Simulation summary

DFT (r2SCAN) gives tetragonal ThLiNaF$_{6}$ (P4$_{2}$nm) an n-type DOS effective mass of 19 m_e, an effective density of states at the conduction band edge at 300 K of 2.1e+21 cm⁻³, an energy difference between the first and second conduction bands of 0.00 eV, a hole eff. mass of 12 m_e, a m*$_{DOS}$,h of 21 m_e and an effective valence band density of states (300 K) of 2.4e+21 cm⁻³.